First-principles data

- In4 Pd2 Y1 [#123]: r2SCAN meta-GGA unit cell volume (7 atoms) 151.6 Å³, volume per atom 21.66 Å³
- Pd8 Sn3 [#12]: HSE06 hybrid DFT unit cell volume 356.8 Å³, number of formula units Z 2
- Fe1 V1 Zn1 [#156]: r2SCAN meta-GGA unit cell volume (3 atoms) 38.10 Å³
- Ag2 La2 Sr1 [#127]: r2SCAN meta-GGA volume of the unit cell (Z = 2) 316.5 Å³
- Cu4 Ni1 O5 [#5]: r2SCAN meta-GGA unit cell volume (20 atoms) 197.4 Å³
- C2 U1 V1 [#62]: GGA-PBEsol conventional cell volume 185.1 Å³, number of atoms in the cell 16, volume per atom 11.57 Å³
- Nb1 W3 [#123]: GGA-PBEsol unit cell volume (4 atoms) 64.24 Å³
- Al3 As3 In1 P1 [#25]: MACE-MPA-0+D3(BJ) (machine-learned potential) conventional cell volume 186.6 Å³, number of formula units Z 1, volume per atom 23.32 Å³
- kesterite Ag2ZnGeS4 [#82]: r2SCAN meta-GGA volume of the unit cell (Z = 2) 343.5 Å³
- Ge1 Si2 Sn1 [#115]: GGA-PBEsol conventional cell volume 96.01 Å³, number of atoms in the cell 4, volume per atom 24.00 Å³
- Ag1 Au1 [#156]: r2SCAN meta-GGA cell volume V 69.64 Å³, number of atoms in the cell 4
- D022 tantalum trialuminide: PET-MAD (a learned potential that was trained on r2SCAN), at its own relaxed structure and not DFT's volume of the unit cell (Z = 2) 124.9 Å³
- chalcopyrite copper aluminium ditelluride: GGA-PBE volume of the unit cell 450.1 Å³, number of atoms in the cell 16
- Zn2N [P42/mnm]: PET-OMat-S (machine-learned potential) volume of the unit cell (Z = 2) 78.42 Å³
- potassium monophosphide (KP) [#19]: r2SCAN meta-GGA volume of the unit cell (Z = 8) 446.5 Å³
- Nb3Ta2Mo2 [R-3m]: r2SCAN+SOC cell volume V (hexagonal axes) 361.5 Å³, number of formula units Z 3
- Al1 Ga1 In2 Sb4 [#8]: r2SCAN meta-GGA volume of the conventional unit cell 513.8 Å³, number of atoms in the cell 16
- H2 Ti1 Zr1 [#6]: vdW-DF-cx volume of the unit cell 136.0 Å³, number of formula units Z 3
- hexagonal Gd2O2S [P-3m1]: SevenNet-l3i5 (machine-learned potential) cell volume V 86.85 Å³, number of atoms in the cell 5
- Al5 Zn7 [#12]: r2SCAN meta-GGA volume of the conventional unit cell 383.3 Å³, number of formula units Z 2, volume per atom 15.97 Å³
- HfCuSi2 [P4/nmm]: r2SCAN+rVV10 cell volume 119.5 Å³, number of formula units Z 2
- Ba2 O6 Sn1 Ti1 [#99]: SevenNet-l3i5 (machine-learned potential) unit cell volume 140.6 Å³, number of atoms in the cell 10
- brown phase BaNd2CuO5: revPBE+D3 unit cell volume 263.2 Å³, number of formula units Z 2, volume per atom 14.62 Å³
- fcc copper: DFT-LDA conventional cell volume 43.09 Å³, number of atoms in the cell 4